We ran r2SCAN on Sr2Au3ZnIn4 in P-4m2 and found that its cell volume V is 246.8 Å³ and its number of atoms in the cell is 10.
When wurtzite ZnS in P63mc is calculated with LDA, the cell volume V is 74.86 Å³ and the number of atoms in the cell is 4.
We ran B3LYP on RbLa2NaTe4 in #10 and found that its cell volume V is 324.0 Å³ and its number of atoms in the cell is 8.
We ran PBEsol on Cd5SeTe4 in #160 and found that its cell volume V (hexagonal axes) is 987.7 Å³, its number of formula units Z is 3 and its volume per atom is 32.92 Å³.
When SiBr3 in #148 is calculated with PBEsol+D3, the cell volume V (hexagonal axes, Z = 6) is 733.3 Å³.
We ran r2SCAN+rVV10 on Ga3Fe in #136 and found that its cell volume V is 245.9 Å³ and its number of atoms in the cell is 16.
We ran SevenNet-0 (machine-learned potential) on In2Au5 in #15 and found that its cell volume V (28 atoms) is 565.1 Å³.
When YNiCu in Pmma is calculated with LDA, the cell volume V (Z = 2) is 99.52 Å³ and the volume per atom is 16.59 Å³.
When NiAlF6 in #148 is calculated with PET-OMat-S (machine-learned potential), the cell volume V (hexagonal axes) is 275.8 Å³ and the number of formula units Z is 3.
We ran HSE06+D3 on SnPbTeSe in #160 and found that its cell volume V (hexagonal axes) is 348.7 Å³, its number of atoms in the cell is 12 and its volume per atom is 29.06 Å³.
When Sn3Ti in #136 is calculated with PBEsol, the cell volume V is 388.8 Å³ and the number of formula units Z is 4.
When HgAlTlSnBr4 in Cm is calculated with HSEsol, the cell volume V is 494.2 Å³ and the number of formula units Z is 2.
When WCS in #12 is calculated with r2SCAN, the cell volume V (Z = 4) is 142.6 Å³.
When RhTeI in #11 is calculated with r2SCAN+rVV10, the cell volume V is 167.0 Å³ and the number of formula units Z is 2.
We ran r2SCAN on ZnPd4La in #65 and found that its cell volume V is 216.9 Å³ and its number of atoms in the cell is 12.
When AlZr4N3 in #194 is calculated with PBE, the cell volume V is 228.7 Å³, the number of atoms in the cell is 16 and the volume per atom is 14.29 Å³.
When SnAgFrCl6 in #149 is calculated with r2SCAN+SOC, the cell volume V (Z = 1) is 319.5 Å³.
When Cs4ClBr3 in Cmmm is calculated with PET-MAD-S 1.6 (machine-learned potential), the cell volume V is 625.6 Å³ and the number of formula units Z is 2.
When In2ZnSiN4 in #33 is calculated with r2SCAN, the cell volume V is 405.8 Å³, the number of formula units Z is 4 and the volume per atom is 12.68 Å³.
We ran PET-OMat-S (machine-learned potential) on MnLiTl2H6 in #164 (remark: doubtful: it relaxed to a cell whose proportions differ from the given one's by over 8%) and found that its cell volume V (10 atoms) is 136.7 Å³.
When In2Rh in #225 is calculated with r2SCAN, the cell volume V (12 atoms) is 253.7 Å³ and the volume per atom is 21.14 Å³.
We ran r2SCAN on Zn4HgCdO6 in #156 and found that its cell volume V (Z = 1) is 161.0 Å³.
When Sr2BaH3O3Br3 in #146 is calculated with r2SCAN, the cell volume V (hexagonal axes) is 736.7 Å³ and the number of atoms in the cell is 36.
When Ca5Y3Se8 in R-3m is calculated with r2SCAN, the cell volume V (hexagonal axes, 48 atoms) is 1200 Å³ and the volume per atom is 25.00 Å³.
When AlSb is calculated with r2SCAN+rVV10, the cell volume V (Z = 4) is 234.6 Å³ and the volume per atom is 29.33 Å³.
When CoRuSc2 in #123 is calculated with OFR2, the cell volume V is 61.65 Å³, the number of atoms in the cell is 4 and the volume per atom is 15.41 Å³.
When InPt2Ba in #194 is calculated with r2SCAN, the cell volume V is 207.8 Å³, the number of atoms in the cell is 8 and the volume per atom is 25.97 Å³.
We ran SevenNet-l3i5 (machine-learned potential) on CoRuSi4 in #166 and found that its cell volume V (hexagonal axes, 36 atoms) is 495.9 Å³.
We ran r2SCAN on MgPt6Ga in P4/mmm and found that its cell volume V is 121.0 Å³ and its number of formula units Z is 1.
We ran r2SCAN on Ba2NiTiO6 in R3m and found that its cell volume V (hexagonal axes) is 774.0 Å³, its number of atoms in the cell is 60 and its volume per atom is 12.90 Å³.
When ordered Zr0.5Ti1.5N in #38 is calculated with MACE-MPA-0 (machine-learned potential), the cell volume V (12 atoms) is 159.8 Å³ and the volume per atom is 13.32 Å³.
When Pt2IrAg in Pmmm is calculated with MACE-MPA-0 (machine-learned potential), the cell volume V is 62.71 Å³, the number of atoms in the cell is 4 and the volume per atom is 15.68 Å³.